First-principles data

formula, symmetry, theory, remark, result
Co, "R-3m, No. 166", DFT-r2SCAN, -, "cell volume V (hexagonal axes, 39 atoms) 431.4 Å³; volume per atom 11.06 Å³"
CdHgSeTe, "R3m, No. 160", DFT (LDA), -, "cell volume V (hexagonal axes, 12 atoms) 361.4 Å³"
CrFeSe6Sr2, "Fm-3m, No. 225", AM05, -, cell volume V (Z = 4) 926.9 Å³
SmAg7Mn7ScF48, P1, DFT-r2SCAN, -, cell volume V 842.2 Å³; number of atoms in the cell 64
F6LiNb, "R-3, No. 148", SevenNet-l3i5 (machine-learned potential), doubtful, "cell volume V (hexagonal axes, Z = 3) 382.0 Å³"
Ga3GdIr2, "Cmcm, No. 63", PBE+U, -, cell volume V 430.1 Å³; number of formula units Z 4
CoAg3Al3, R3m, EAM (force field), -, "cell volume V (hexagonal axes, Z = 3) 335.1 Å³"
CdLiO4V, "Cmcm, No. 63", DFT-r2SCAN, -, cell volume V (Z = 4) 343.3 Å³
Br3Cs2I3Mo, "P-3m1, No. 164", PET-OMat-S (machine-learned potential), -, cell volume V (Z = 2) 766.1 Å³
Ge3MgMn6Sn3, "P-6m2, No. 187", DFT-PBEsol, -, cell volume V 200.4 Å³; number of formula units Z 1
CLa6N2O3, "C2/m, No. 12", DFT-r2SCAN, -, cell volume V (Z = 2) 437.8 Å³
Hf2InN, "R3m, No. 160", PET-OMat-S (machine-learned potential), -, "cell volume V (hexagonal axes, 12 atoms) 203.6 Å³"
O32TaZr15, "P1, No. 1", DFT-r2SCAN, -, cell volume V (48 atoms) 564.0 Å³
BaCaVO4, I4mm, DFT (LDA), -, cell volume V (14 atoms) 178.9 Å³
Hg2CdI6, I-42m, DFT-r2SCAN, -, cell volume V (Z = 4) 2038 Å³; volume per atom 56.60 Å³
TiIrGa5, P4/mmm, DFT (LDA), -, cell volume V (7 atoms) 109.4 Å³
galena (PbS), -, DFT-PBEsol, -, cell volume V (8 atoms) 204.8 Å³
Al4HgIn3Zn4, "I4mm, No. 107", DFT-PBEsol, -, cell volume V 446.9 Å³; number of atoms in the cell 24
MnAs, Pnma, PET-OMat-S (machine-learned potential), -, cell volume V (8 atoms) 113.2 Å³
CNNb4Si2, "P-3m1, No. 164", DFT-PBE, -, cell volume V (8 atoms) 111.6 Å³
SeV, "Cmcm, No. 63", MACE-MPA-0 (machine-learned potential), doubtful, cell volume V (Z = 4) 143.4 Å³; volume per atom 17.93 Å³
HoO3Y, "R32, No. 155", optB86b-vdW, -, "cell volume V (hexagonal axes, Z = 6) 431.4 Å³"
Nb2W, P-3m1, PET-MAD-S 1.6 (machine-learned potential), -, cell volume V (Z = 1) 51.98 Å³
F2O6P2Sn, "P-3, No. 147", rev-vdW-DF2, -, cell volume V (Z = 1) 148.4 Å³; volume per atom 13.49 Å³
Ge2MnSe4, "Cm, No. 8", r²SCAN+rVV10, -, cell volume V (28 atoms) 628.6 Å³; volume per atom 22.45 Å³
G-phase Ge7Ni16Sc6, -, DFT-r2SCAN, -, cell volume V (Z = 4) 1542 Å³
SrSnF6, R-3, PET-MAD-S 1.6 (machine-learned potential), doubtful: it relaxed to a cell whose proportions differ from the given one's by over 8%, "cell volume V (hexagonal axes, Z = 3) 436.0 Å³"
GeO8Si3, "C2/m, No. 12", MACE-MPA-0 (machine-learned potential), -, cell volume V 203.7 Å³; number of formula units Z 2
Ag2WSe4, I-42m, DFT (LDA), -, cell volume V 345.9 Å³; number of atoms in the cell 14
Cs3Se4V, "Pnma, No. 62", r²SCAN+rVV10, -, cell volume V (32 atoms) 1187 Å³
Heusler Pd2ScSn, -, AM05, -, cell volume V (Z = 4) 273.3 Å³; volume per atom 17.08 Å³
Ga2S2Te, "I41md, No. 109", DFT-r2SCAN, -, cell volume V (Z = 4) 521.4 Å³; volume per atom 26.07 Å³